DFT results

crystal, theory, volume of the conventional unit cell (Z = 4) [Å³]
orthorhombic ZnGeN2, MACE-MPA-0 (machine-learned potential), 189.5